Calculations on Mg2SrSi [P4/nmm, no. 129] with r2SCAN yield a states at the Fermi level of 0.14 per eV per atom. Calculations on CaRhAsO6 [P-31c] with r2SCAN yield a states at the Fermi level of 0.16 per eV per atom. Calculations on VMn2Co5 [I4/mmm] with r2SCAN yield a states at the Fermi level of 0.62 per eV per atom. With r2SCAN, we obtain for Al2GaAu6 [C2/c, no. 15] a states at the Fermi level of 0.29 per eV per atom. Calculations on Hf2Sc3Si4 [P4_12_12, no. 92] with r2SCAN yield a states at the Fermi level of 0.61 per eV per atom. With r2SCAN+rVV10, we obtain for AuAgBaSb2 [I-4m2, no. 119] a states at the Fermi level of 0.25 per eV per atom. Calculations on Sn5Cu2Ca5 [Immm, no. 71] with r2SCAN yield a states at the Fermi level of 0.41 per eV per atom. Calculations on V4FePt5 [P4/mmm] with r2SCAN yield a states at the Fermi level of 0.56 per eV per atom. With r2SCAN, we obtain for VTaGeC [P-6m2, no. 187] a states at the Fermi level of 0.39 per eV per atom. With r2SCAN+rVV10, we obtain for Ag4Te3 [Fd-3m, no. 227] a states at the Fermi level of 0.19 per eV per atom. Calculations on BaPt3Al2 [P6/mmm] with r2SCAN yield a states at the Fermi level of 0.36 per eV per atom. With r2SCAN, we obtain for Sr2PdGe2 [C2/m] a states at the Fermi level of 0.51 per eV per atom. With r2SCAN, we obtain for Al7AuSr2 [P4mm, no. 99] a states at the Fermi level of 0.26 per eV per atom. With r2SCAN, we obtain for LaNiPdGa [P-6m2] a states at the Fermi level of 0.60 per eV per atom. Calculations on eta-Ta2N3 [Pnma] with r2SCAN yield a states at the Fermi level of 0.26 per eV per atom. With r2SCAN, we obtain for ZnFeV [I4mm, no. 107] a states at the Fermi level of 0.69 per eV per atom.